First-principles data

barium platinum arsenide BaPtAs₂ [Cmcm] / r2SCAN / bare Drude plasma energy 3.92 eV / smallest principal Drude plasma energy ħω_p 2.31 eV / lowest plasmon energy 12.39 eV / solar absorptance of an opaque sample 48 % / luminous transmittance of a 10 nm thick film 38 % / spectral extent of optical hyperbolicity 0.00 eV
Pt₇Pd₂ intermetallic [P6̄2m] / EAM (force field) / lowest Γ-point phonon frequency excluding acoustic modes (imaginary reported as negative) 41.49 cm-1
CaYPt₄Ga₂ intermetallic [P6̄m2] / HSE12s / atomic volume 19.1 A^3/atom
YPd₃(111) on RbLuO₂(0001) / r2SCAN+rVV10 (remark: this method failed a lab check: work of separation) / ideal work of separation 0.522 J/m2
Pt₂Zn intermetallic [Pnma] / r2SCAN / electric field gradient Vzz at Zn -2.25 ×10²¹ V/m² / ηQ(Zn) 0.70 / absolute value of eQV_zz/h at the zinc nucleus 6.63 MHz / max. NQR freq. (Zn) 1.84 MHz
AgZn₃(CO₃)₄ [C2] / r2SCAN / elastic stiffness C46 -14.4 GPa
barium chromium oxide Ba₂CrO₅ [C2/m] / r2SCAN (remark: has imaginary modes) / minimum phonon frequency (negative if imaginary) -16 cm-1 / highest phonon frequency ω_max 977 cm-1 / maximum longitudinal phonon frequency at the Gamma point 976 cm-1
Sr₂Zn₃In₅ intermetallic [P4̄m2] / r2SCAN / bare Drude plasma energy 4.92 eV / smallest principal Drude plasma energy ħω_p 3.98 eV / lowest plasmon energy 11.02 eV / LSPR quality factor −ε′/ε″ (λ = 633 nm) 0.28 / solar absorptance of an opaque sample 36 % / luminous transmittance of a 10 nm thick film 18 %
melt-quenched amorphous SiCaON (29.3 at.% Si, 14.4 at.% Ca, 23.1 at.% O and 33.2 at.% N) / r2SCAN with HSE06's shift (remark: a learned potential made the glass) / calculated Tauc gap 4.780 eV / index of refraction at 633 nm 1.869
La₂Pt₃Cd₃ intermetallic [Amm2] / LDA / density of states N(E) averaged over approximately EF ± 0.2 eV 0.587 states/eV per atom
rubidium silver cadmium chloride RbAg₂Cd₂Cl₇ [I4/mmm] / r2SCAN+rVV10 / Cl 3p electron count per atom (filled states) 5.7 / centroid of the occupied Cl 3p PDOS (E_VBM = 0) -3.21 eV
Ge₄Te₂SeS [Fmm2] / r2SCAN+rVV10 / mean Bader charge on germanium atoms 0.57 e / mean Bader charge on tellurium atoms -0.38 e / mean Bader charge on selenium atoms -0.69 e / mean Bader charge on sulfur atoms -0.85 e
MgRh2Zn6 [C2/m] / r2SCAN / wavelength of the dip in R(λ) 410 nm / minimum reflectance of the dip 47 %
Cu₂HgSiSTe₂Se [Cm] / r2SCAN / calculated smallest direct gap 0.382 eV
EuSrSb₂As₂ [Pm] / HSE06 / calculated energy gap 0.00 eV
Ta₂PtSe₄S₂ [C2/m] / r2SCAN+rVV10 / energy of exfoliation 21.7 meV/Å^2 / exfoliation energy 75 meV/atom / density of states D(EF) of the free-standing layer 0.16 per eV per atom / energy overlap between the valence and conduction bands of a single layer 0.54 eV / work function of the layer 5.18 eV
Fe₂HfAl intermetallic [P4/mmm] / r2SCAN + spin-orbit coupling / Fe orbital moment for magnetization along the c axis 0.069 μ_B / m_orb(Fe) for M ∥ a 0.039 μ_B
KGaSnTe3 [Cmcm] / r2SCAN+rVV10 / ΔEf -0.62 eV atom⁻¹
C10H7Br2NO2 [P-1] / r2SCAN+rVV10 / mh* (19° from c) 2.3 m₀ / effective mass of holes at 20° to the b-axis 6.1 m₀ / hole eff. mass (5° from bc-plane normal) 11 m₀
yttrium iridium boride YIr₂B₂ [Fddd] / r2SCAN / Drude plasma frequency 4.18 eV / r.m.s. Fermi speed 4.83 ×10⁵ m/s / λ × ρ0 15.1 ×10⁻¹⁶ Ω m² / lowest plasma frequency ωp 3.41 eV / largest intraband plasma frequency 5.20 eV / ρ × λ (best axis) 9.52 ×10⁻¹⁶ Ω m²
lutetium lead iodide Lu₂PbI₂ [R3̄m] / r2SCAN+D3(BJ) (remark: without LO-TO splitting) / highest Γ-point phonon frequency 142 cm-1
SnIrS [P21/c], at 600 K / r2SCAN / single-grain lattice thermal conductivity κl (a axis, 100 nm grain) 2.7 W/mK / lattice contribution to the thermal conductivity along b within one grain of size 100 nm 3.5 W/mK / intragranular κ_lat along the c axis (grain size 100 nm) 3.1 W/mK
hafnium tantalum molybdenum oxide HfTaMoO₆ [P3̄1c] / r2SCAN+U / minimum tantalum–oxygen bond distance d_min 1.99 angstrom / minimum hafnium–oxygen bond distance d_min 2.08 angstrom / minimum molybdenum–oxygen bond distance d_min 2.17 angstrom
barium iridium boride Ba₇Ir₁₂B₁₂ [R3̄m] / r2SCAN / imaginary part of the dielectric constant due to interband transitions at 3 eV 12 / imaginary part of the dielectric constant due to interband transitions at 5 eV 6.7